Simulation summary

formula & space group & functional & remark & energy of mixing from BN and AlN in the F-43m structure [meV/atom] \\
\hline
AlBN$_2$ & No. 115 & DFT (LDA) & doubtful: the cell and its end members may not have kept one structure & 338.1 \\